Calculated properties

MACE-MPA-0 (machine-learned potential) predicts that a neutral O interstitial in Cd6SnO8 (Fm-3m) (30-atom cell, from the pure elements) has an E_form of 1.2 eV.

PET-OMat-S+D3(BJ) (machine-learned potential) gives the neutral sulfur self-interstitial (Sᵢ) in orthorhombic BFS (Amm2, orthorhombic) (24-atom supercell, elemental reference states) (remark: doubtful) an E_form of 0.7 eV.

PET-MAD-S 1.6 (machine-learned potential) predicts that a neutral Sr vacancy in SrCuInS3 (Cmcm) (36-atom cell, from the pure elements) has an E_form of 5.7 eV.

vdW-DF3-opt2 gives a neutral Al vacancy (site 4 of 9) in Pt5NiAl9 (P3m1) (45-atom cell, from the pure elements) (remark: doubtful: it includes the strain energy of another functional's geometry) an E_form of 2.1 eV.

HSE predicts that neutral antisite iodine on the tellurium sublattice (I_Te) in monoclinic BaITe (C2/m, monoclinic) (30-atom supercell, elemental reference states) (remark: doubtful: it includes the strain energy of another functional's geometry) has an E_form of 0.1 eV.

HSE gives a neutral Se vacancy (site 5 of 5) in a sheet of TiSn4Se10 (30-atom cell, from the pure elements) (remark: doubtful: it includes the strain energy of another functional's geometry) an E_form of 1.4 eV.

GGA-PBEsol predicts that the neutral nickel vacancy (V_Ni) (site 1 of 2) in hexagonal GeNi₆Pt (P6̄m2, hexagonal) (24-atom supercell, elemental reference states) has an E_form of 1.3 eV.

r2SCAN+rVV10 gives the neutral manganese vacancy (V_Mn) in monoclinic K₂Mn₂C₁₂O₁₂·2H₂O (P2₁/c, monoclinic) (Mn-rich growth conditions) an E_form of 4.1 eV.

r²SCAN gives a neutral Ba vacancy in Ba3CaIr2O9 (C2/c) (site 4e at 0 -0.0 0.25, Ba-rich) an E_form of 7.0 eV.

GGA-PBEsol predicts that the neutral copper vacancy (V_Cu) in tetragonal Ba₂CuSr₂ (P4/mmm, tetragonal) (30-atom supercell, elemental reference states) has an E_form of -0.2 eV.

SOGGA gives neutral antisite platinum on the nickel sublattice (Pt_Ni) (next to 4 Co and 8 Ni) in tetragonal CoNi₆Pt (P4/mmm, tetragonal) (32-atom supercell, elemental reference states) (remark: doubtful: it includes the strain energy of another functional's geometry) an E_form of -0.3 eV.

r²SCAN predicts that the neutral aluminum vacancy (V_Al) (site 2 of 8) in monoclinic Al₈N₇P (Cm, monoclinic) (32-atom supercell, elemental reference states) has an E_form of 4.9 eV.

r²SCAN predicts that the neutral oxygen vacancy (V_O) in monoclinic MgNaO₆WY (P2₁, monoclinic) (O-rich growth conditions) has an E_form of 5.9 eV.

SevenNet-0 (machine-learned potential) gives a neutral O interstitial in Mg2Pt6B (P4/mmm) (36-atom cell, from the pure elements) an E_form of -0.8 eV.

r2SCAN+D3(BJ) predicts that the neutral oxygen vacancy (V_O) (next to 1 Zn) in rhombohedral CdO₆SnZn₃ (R3m, rhombohedral) (33-atom supercell, elemental reference states) has an E_form of 3.2 eV.

r²SCAN predicts that a neutral N vacancy (site 1 of 3) in InAl2N3 (Cc) (36-atom cell, from the pure elements) has an E_form of 3.8 eV.

r2SCAN+D3(BJ) gives the neutral lanthanum vacancy (V_La) in rhombohedral F₂ILa (R3̄m, rhombohedral) (32-atom supercell, elemental reference states) an E_form of 11.1 eV.

r2SCAN+rVV10 predicts that neutral antisite cobalt on the nickel sublattice (Co_Ni) (site 3 of 3) in orthorhombic CoFe₂Ni₅ (Pbam, orthorhombic) (32-atom supercell, elemental reference states) (remark: doubtful: it includes the strain energy of another functional's geometry) has an E_form of 0.1 eV.

r2SCAN+SOC predicts that the neutral zinc vacancy (V_Zn) in tetragonal Si₃SrZn₄ (P4/mmm, tetragonal) (32-atom supercell, elemental reference states) (remark: doubtful: it includes the strain energy of another functional's geometry) has an E_form of 0.7 eV.

HSE gives neutral antisite copper on the zirconium sublattice (Cu_Zr) in tetragonal CuHfZr₂ (P4/mmm, tetragonal) (32-atom supercell, elemental reference states) (remark: doubtful: it includes the strain energy of another functional's geometry) an E_form of 0.9 eV.

PET-MAD-S 1.6 (machine-learned potential) predicts that the neutral titanium vacancy (V_Ti) in cubic Ba₂MoO₆Ti (Fm3̄m, cubic) (40-atom supercell, elemental reference states) has an E_form of 4.9 eV.

HSE predicts that the neutral palladium vacancy (V_Pd) (next to 3 Hf, 3 In, 4 Pd and 1 Zr) in hexagonal ordered Hf₀.₅Zr₀.₅Pd₂In (P6̄m2, hexagonal) (32-atom supercell, elemental reference states) (remark: doubtful: it includes the strain energy of another functional's geometry) has an E_form of 1.4 eV.

r²SCAN predicts that a neutral O vacancy in Na2CdSiO4 (I-42m) (O-rich) has an E_form of 5.1 eV.

r2SCAN+rVV10 predicts that a neutral O vacancy in Bi2O2(TeO3) (Aem2) (site 8d at 0.3 0.16 0.77, O-rich) has an E_form of 2.7 eV.